Calculations on LiPO2 (P21/m) with r2SCAN+D3(BJ) yield a hole mass (harmonic mean over directions) of 1.574 m_e.

With r2SCAN meta-GGA, we obtain for MgZr2Cu6 (P6/mmm) a quadrupole coupling size (Zr) of 28.2 MHz, a highest NQR line (Zr) of 8.47 MHz, a field gradient Vzz (Cu) of 4.82 ×10²¹ V/m², a field gradient's asymmetry (Cu) of 0.78, a quadrupole coupling size (Cu) of 25.6 MHz and a highest NQR line (Cu) of 14.1 MHz.

With HSE06 + SOC, we obtain for ZrSiSe (P4/nmm) a undoped Seebeck coefficient (a, 600 K) of 21 μV/K, a undoped Seebeck coefficient (a, 900 K) of 22 μV/K, a undoped Seebeck coefficient (c, 300 K) of -34 μV/K, a undoped Seebeck coefficient (c, 600 K) of -45 μV/K and a undoped Seebeck coefficient (c, 900 K) of -44 μV/K.

With r2SCAN meta-GGA, we obtain for La2Te4O11 (C2/c) a hole mass (at 2° from the normal to the ab plane) of 1.1 m_e, a hole mass (along b) of 2.7 m_e and a hole mass (at 2° from a) of 5.0 m_e.

With HSE06 hybrid DFT, we obtain for Ag incorporated on the Si sublattice in β-trisilicon tetranitride (P63/m) an emission width at 300 K (hole capture at charge -3) of 0.62 eV.

With r2SCAN meta-GGA, we obtain for La3RhAg (Pnma) a field gradient Vzz (Rh) of 18.9 ×10²¹ V/m², a field gradient's asymmetry (Rh) of 0.11, a field gradient Vzz (Ag) of 5.14 ×10²¹ V/m² and a field gradient's asymmetry (Ag) of 0.76.

Calculations on P occupying the Si site at the SiO2/Si(111) boundary, graded model (1.95×10¹⁴/cm²) with HSE06 hybrid DFT (remark: a nearly equal site gives another shift; includes band bending; an idealized interface; this method failed its lab check) yield a potential step from the dopant (rise of SiO2's bands against Si's) of -0.70 eV.

With r2SCAN+D4, we obtain for silicon(II) sulfide (SiS) (Pnma) an energy above competing phases of 438 meV/atom.

With r2SCAN+rVV10, we obtain for Sr3Ti2O7 (001) with a TiH2 (101) overlayer a shortest distance across of 1.90 Å and an interface dipole of 2.53 eV.

With r2SCAN + SOC, we obtain for holes in V2O5 (C2/m) a Seebeck coefficient at 300 K (doping 1e+18 per cm³) of 731 μV/K, a Seebeck coefficient at 300 K (doping 1e+19 per cm³) of 533 μV/K, a Seebeck coefficient at 300 K (doping 1e+20 per cm³) of 337 μV/K and a Seebeck coefficient at 300 K (doping 1e+21 per cm³) of 155 μV/K.

With r2SCAN meta-GGA, we obtain for Ti3MoN5 (Pmma) a magnetic moment of 0.00 μB/atom.

With r2SCAN meta-GGA, we obtain for KPaTeO6 (P-31c) an electron effective mass of 36.00 m_e.

With r2SCAN meta-GGA, we obtain for the Bi3O5 (010) surface (P-1) (Bi termination above Bi, O and 2 O, from the bulk band edges) a surface ionization energy of 4.44 eV.

Calculations on a pair made of Be incorporated on the B sublattice and a N monovacancy in h-boron nitride with r2SCAN meta-GGA yield a binding energy (positive if they attract) (Be_B(-1) + v_N(+1) → Be_B–v_N(0)) of 2.89 eV, a binding energy (positive if they attract) (Be_B(-1) + v_N(0) → Be_B–v_N(-1)) of 1.80 eV and a binding energy (positive if they attract) (Be_B(-1) + v_N(-1) → Be_B–v_N(-2)) of 0.59 eV.

With GGA-PBEsol, we obtain for Mg3ZnY2Si4 (Fmmm) (remark: doubtful: the cell and its end members may not have kept one structure) an energy of mixing from Mg2YSi2 and Zn2YSi2 in the P4/mmm structure of 2.979 meV/atom.

With r2SCAN meta-GGA, we obtain for LaNiRhSnAs (P4/nmm) an interband ε2 (3 eV) of 8.4 and an interband ε2 (5 eV) of 8.5.